Computed values

compound, symmetry, theory, T_vis of a 10 nm film [%], width of the hyperbolic region [eV], average imaginary part of the interband relative permittivity (800–2500 nm)
YNiRuGe2, I-4m2, r2SCAN, 37, 0.00, 29
BaNi2P3, Cmcm, r2SCAN, 37, 0.00, 20